At the DFT-LDA level, Be3Ca (space group P6_3/mmc) (remark: doubtful: it includes the strain energy of another functional's geometry) shows an enthalpy of mixing ΔH_mix with respect to pure P63/mmc beryllium and P63/mmc calcium of 240.2 meV/atom.

At the DFT-LDA level, PtNiTi2 (space group P4mm) shows a ΔHf of -0.6 eV atom⁻¹.

At the r2SCAN+rVV10 level, Bi4Pt3 (space group C2/m) shows an ωp of 5.00 eV, an RMS Fermi velocity of 7.21 ×10⁵ m/s, a ρ0 × λ of 15.0 ×10⁻¹⁶ Ω m², a lowest free-carrier plasma energy of 3.96 eV, a largest principal plasma frequency of 5.67 eV and an electrical resistivity times electron mean free path (ρ·λ) for transport along the best axis of 11.8 ×10⁻¹⁶ Ω m².

At the HSE level, SrBaSi (space group Pnma) shows a calculated largest gap near EF of 0.354 eV and a calculated E_LUMO − E_HOMO of 0.354 eV.

At the r2SCAN+U+rVV10 level, MnIF (space group P21/c) shows an effective electron mass in the b direction of 4.6 mₑ and an electron mass parallel to the c-axis of 6.1 mₑ.

According to r²SCAN, CoNi2AgN (space group P4/mmm) has an interband contribution to ε2 at 3 eV of 13 and an interband contribution to ε2 at 5 eV of 9.1.

According to r2SCAN + SOC, free holes in Sr4As2O (space group I4/mmm) has a Seebeck coefficient at 600 K and a carrier concentration of 1e+18 cm⁻³ of 641 μV K⁻¹, a Seebeck coefficient at 600 K and a carrier concentration of 1e+19 cm⁻³ of 443 μV K⁻¹, a Seebeck coefficient at 600 K and a carrier concentration of 1e+20 cm⁻³ of 249 μV K⁻¹ and a Seebeck coefficient at 600 K and a carrier concentration of 1e+21 cm⁻³ of 97 μV K⁻¹.

At the GW (G0W0@r2SCAN) level, Ca6PdO8 (space group Fm-3m) shows a calculated smallest direct band-gap energy Eg,dir of 3.71 eV, a quasiparticle residue at the top of the valence band of 0.75, a QP weight at the CBM of 0.78, a calculated SOC-corrected band gap of 3.66 eV and a calculated minimum direct band gap with spin-orbit coupling of 3.66 eV.

At the r2SCAN + SOC level, GaSc3K4O8 (space group R-3m) shows a SOC-corrected r2SCAN band gap of 3.87 eV.

At the r²SCAN level, Rh3Ni3S8 (space group R-3m) shows an electronic density of states at the Fermi level N(EF) of 0.50 per eV per atom.

According to r²SCAN, W2ScN5 (space group P-3) has a net magnetic moment μ of 0.0 μB per atom.

According to r²SCAN, InNi2Mg3La2 (space group Cm) has an elastic tensor component C46 of 3.0 GPa.